CaGaAl2 (Pnma); PBEsol; unit-cell volume (16 atoms): 341.2 Å³; volume per atom: 21.33 Å³
V3S2 (R32); PBE; volume of the unit cell (hexagonal axes, Z = 3): 215.6 Å³; volume per atom: 14.37 Å³
CuAu3Ag6 (C2); PBEsol; unit cell volume (Z = 2): 324.9 Å³
Mg5In3 (Cmmm); optB86b-vdW; unit cell volume: 363.2 Å³; number of formula units Z: 2
ScTaN2 (P63/mmc); HSE06; conventional cell volume: 84.99 Å³; number of formula units Z: 2
Pt2Sn (I4/mmm); r2SCAN; unit-cell volume (6 atoms): 115.6 Å³
CaFCl (F-43m); AM05; cell volume: 234.7 Å³; number of formula units Z: 4
TiS2 (P63/mmc); LDA; volume of the unit cell (6 atoms): 105.8 Å³; volume per atom: 17.64 Å³